Calculated properties

compound & space group & method & real part of the dielectric function at 633 nm & optical dielectric constant (imaginary part, 633 nm) \\
\hline
orthorhombic SrCaPdPt & Amm2, no. 38 & r2SCAN & 1.1 & 13 \\